compound; space group; method; result
tetragonal Al2Se3; I4_1md; r2SCAN; "unit-cell volume 555.8 Å³; number of formula units Z 4"
triclinic Al11O15N; P1; r2SCAN+rVV10; "unit cell volume (Z = 1) 246.5 Å³; volume per atom 9.130 Å³"
NiZn3; I4/mmm; r2SCAN; "unit-cell volume 100.6 Å³; number of formula units Z 2"
Ag16Cd8ZrSi7S32; Cm; r2SCANh; "cell volume 2884 Å³; number of atoms in the cell 128"
monoclinic TiNb5Ni9; Cm; r2SCAN+rVV10; "unit cell volume (30 atoms) 394.6 Å³; volume per atom 13.15 Å³"
tetragonal Sc2AuAl; P4/mmm; r2SCAN+SOC; unit cell volume (4 atoms) 77.87 Å³
EuSrO2; P2/m; r2SCAN; "unit-cell volume 200.0 Å³; number of formula units Z 3"
rock-salt LaTe; -; HSE06; "volume of the unit cell 269.0 Å³; number of formula units Z 4"
trigonal In3SeBr7; P3m1; r2SCAN+rVV10; unit cell volume (Z = 1) 327.1 Å³
fluorite CaF2; -; HSE06; "unit-cell volume (12 atoms) 163.5 Å³; volume per atom 13.62 Å³"
monoclinic Ta4Ru5Co; C2/m; PBEsol; unit cell volume (20 atoms) 295.8 Å³
monoclinic Ti2VSe6; C2/m; HSE06+D3(BJ); "conventional cell volume (18 atoms) 368.8 Å³; volume per atom 20.49 Å³"
orthorhombic Na12Au2CuAgO8; Amm2; PET-OMat-S (machine-learned potential); volume of the conventional unit cell (48 atoms) 879.3 Å³
CSi5; Imm2; PET-OMAD-S (machine-learned potential); "conventional cell volume (Z = 2) 194.0 Å³; volume per atom 16.17 Å³"
monoclinic Th2NAsO; P2/m; PBEsol; "volume of the unit cell 193.7 Å³; number of formula units Z 2"
tetragonal KPt3P; P4/nmm; r2SCAN; unit cell volume (Z = 2) 180.7 Å³
monoclinic CuHg2AlSe4; Cm; PET-OMAD-S (machine-learned potential); "unit cell volume 395.7 Å³; number of formula units Z 2; volume per atom 24.73 Å³"
tetragonal Zr4RuRh; P4/mmm; r2SCAN; "unit cell volume 114.8 Å³; number of formula units Z 1; volume per atom 19.13 Å³"
alpha-PbO2-type MgF2; -; r2SCAN+U; "volume of the conventional unit cell 128.4 Å³; number of atoms in the cell 12; volume per atom 10.70 Å³"
hexagonal ErOs3B2; P6/mmm; r2SCAN; "volume of the conventional unit cell (Z = 1) 79.20 Å³; volume per atom 13.20 Å³"
cubic Ti2MoCu; Fm-3m; EAM (force field); volume of the conventional unit cell (16 atoms) 255.1 Å³
orthorhombic BaAl2S2Se2; Cccm; r2SCAN; "conventional cell volume 773.2 Å³; number of atoms in the cell 28; volume per atom 27.61 Å³"
Mn3Pb; P4mm; PBEsol; "volume of the conventional unit cell 58.82 Å³; number of atoms in the cell 4"
monoclinic Sn2Hg3Se2Te3; C2/m; PBEsol; "conventional cell volume 532.2 Å³; number of formula units Z 2"
cubic BaSrAuP; F-43m; r2SCAN+rVV10; volume of the unit cell (Z = 4) 449.0 Å³
trigonal In5BN6; P3m1; SevenNet-0 (machine-learned potential); "volume of the unit cell 174.8 Å³; number of formula units Z 1"
monoclinic CuP2; P2_1/c; PET-OMat-S (machine-learned potential); unit cell volume (Z = 4) 193.5 Å³
triclinic Sr2Ca3IrPd; P-1; PBEsol; volume of the unit cell (14 atoms) 413.7 Å³
tetragonal LiZnSb; P4/nmm; PET-OMAD-S (machine-learned potential); unit-cell volume (6 atoms) 121.5 Å³
monoclinic C10H8N3O6V; C2; PET-MAD-S 1.6+D3(BJ) (machine-learned potential); "unit cell volume 547.9 Å³; number of formula units Z 2; volume per atom 9.783 Å³"
rhombohedral GaSc2AlO6; R3; MACE-MPA-0 (machine-learned potential); "unit cell volume (hexagonal axes) 315.2 Å³; number of formula units Z 3"
rhombohedral Y4PtZn2Al; R-3m; PBEsol; unit cell volume (hexagonal axes, 24 atoms) 519.4 Å³